First-principles data

SrCu3Se3 (R-3) by r²SCAN -> lowest E$_f$ (antisite pair) 2.16 eV